DFT results

* L12 TiIr3 [Pm-3m]: PBEsol+DMFT electronic heat capacity coefficient 6.280 mJ/(mol K²)
* Al$_{2}$Ni$_{3}$Ca [P6/mmm], external pressure of 8 GPa: PBEsol+DMFT electronic heat capacity coefficient 4.584 mJ/(mol K²)
* GaTi$_{3}$N$_{2}$ [P6$_{3}$/mmc]: PBEsol+DMFT electronic heat capacity coefficient 12.684 mJ/(mol K²)
* Fe$_{4}$LaCa$_{3}$C$_{4}$ [I4mm]: PBEsol+DMFT electronic heat capacity coefficient 23.98 mJ/(mol K²)
* TaNbN2 [P-62m]: PBEsol+DMFT electronic heat capacity coefficient 0.312 mJ/(mol K²)
* ZnNiY$_{2}$ [P4/mmm]: PBEsol+DMFT electronic heat capacity coefficient 5.960 mJ/(mol K²)
* W2Mo2Al3Pt [Cmm2]: PBEsol+DMFT electronic heat capacity coefficient 14.040 mJ/(mol K²)
* V2BC [Amm2]: PBEsol+DMFT electronic heat capacity coefficient 6.060 mJ/(mol K²)
* ZnAuPtNi [P4/mmm], 2/2 superlattice: PBEsol+DMFT electronic heat capacity coefficient 19.140 mJ/(mol K²)
* A15 SnV$_{3}$, uniaxial [110] strain of -1.5%: PBEsol+DMFT electronic heat capacity coefficient 20.844 mJ/(mol K²)
* CuCo$_{4}$Se$_{8}$ [F$\bar{4}$3m], uniaxial [001] strain of +1.2%: PBEsol+DMFT electronic heat capacity coefficient 24.65 mJ/(mol K²)
* HgCoS2 [P63/mmc], on the lattice of AuCoS2: PBEsol+DMFT electronic heat capacity coefficient 7.404 mJ/(mol K²)
* Fe$_{5}$Cr$_{3}$ [Cmmm], -1% isotropic strain within the (001) plane: PBEsol+DMFT electronic heat capacity coefficient 51.720 mJ/(mol K²)
* Cu$_{3}$SrBaO$_{5}$ [Amm2], -2% isotropic strain within the (001) plane: PBEsol+DMFT electronic heat capacity coefficient 9.68 mJ/(mol K²)
* NiZrGe [Pnma], +3% [100] uniaxial strain, lateral dimensions fixed: PBEsol+DMFT electronic heat capacity coefficient 1.797 mJ/(mol K²)
* W6PdIr [Pm-3]: PBEsol+DMFT electronic heat capacity coefficient 23.008 mJ/(mol K²)